Simulation summary

Compound; Symmetry; Functional; Calculated SOC-corrected band gap [eV]
TlBaCs2Sb2; Pmc21; r2SCAN+rVV10; 0.00
Ti3ZrTe8; R-3m; r2SCAN+rVV10; 0.00
Li4AlRh3O8; R-3m; hybrid DFT (HSE06); 3.36
AlPt5Ti4; P4/mmm; DFT (r2SCAN); 0.00